Crystal & Space group & Method & Result \\
\hline
B20 PtAl & P213 & DFT-PBEsol & volume of the unit cell (8 atoms) 115.4 Å³ \\
Y3Fe4B4H2 & I4/mmm & DFT-r2SCAN & unit cell volume 308.9 Å³; number of formula units Z 2; volume per atom 11.88 Å³ \\